compound & symmetry & system & method & workfunction [eV] \\
\hline
tetragonal Nb1 Sb1 Ti2 (110) surface & No. 123 & film thickness 7.3 Å & DFT-HSE06 & 4.23 \\
monoclinic Cu1 Fe1 Zr3 (110) surface & No. 12 & film thickness 9.1 Å & DFT-HSE06 & 3.23 \\
Ag2 In1 & - & (101)-oriented film, ≈8-Å-thick layer, film plane {610} in the underlying cubic frame, outermost In exchanged for Bi & WC & 4.06 \\
AgAu3Bi2 & R-3m & (10-17) surface & r2SCAN+rVV10 & 4.43 \\